Calculated properties

magnesium aluminum titanium oxide (MgAl$_2$Ti$_3$O$_{10}$) in P-1 by r2SCAN, of the electrons alone, at long wavelengths => refractive index anisotropy (Δn) 0.115, refractive index 2.162
Sc2TiO5 in Cmc21 by r2SCAN, of the electrons alone, at long wavelengths => refractive index anisotropy (Δn) 0.037, refractive index 2.096
Sc$_2$O$_2$S in P-3m1 by r2SCAN, of the electrons alone, at long wavelengths => refractive index anisotropy (Δn) 0.008, refractive index 2.411
Sr$_2$CaTeO$_6$ in P2$_1$/c by r2SCANh, of the electrons alone, at long wavelengths => refractive index anisotropy (Δn) 0.009, refractive index 1.821